Computed values

triclinic C30H24Cl6N4O8Zn2 (P-1); r2SCAN+rVV10; energy above hull: 296 meV/atom; cohesive energy: 4.91 eV/atom; density: 1.84 g/cm³